Within r2SCAN with the gap of HSE06, with independent particles, Ga2TeSeCl2 [P21] (gap: HSE06, wavelength: 193, period: 100, width: 30, height: 150) is found to have a film RI at 193 nm of 2.36 and an extinction coefficient k of the film at 193 nm of 1.60.